Mo₆NbTaTi (Fmm2) was studied in SevenNet-0 (machine-learned potential), where its unit cell volume (Z = 4) equals 593.6 Å³.
Within r2SCAN meta-GGA, In₄CdAs₄O (R3m) is found to have a unit cell volume (hexagonal axes) of 784.8 Å³ and a number of formula units Z of 3.